First-principles data

r2SCAN + SOC run on Heusler Pd2MnAl (Fm-3m) finished: local orbital moment on Pd for spin quantisation along the a axis = 0.012 μB, local orbital moment on Mn for spin quantisation along the a axis = 0.006 μB
r2SCAN+rVV10 run on Eu1 K4 P2 S8 (Ibam), at 300 K finished: lattice contribution to the thermal conductivity along a within one grain of size 100 nm = 0.53 W/m-K, lattice thermal conductivity κL of an individual 100 nm crystallite along the b axis = 0.36 W/m-K, intragrain lattice thermal conductivity along c for a grain size of 100 nm = 0.68 W/m-K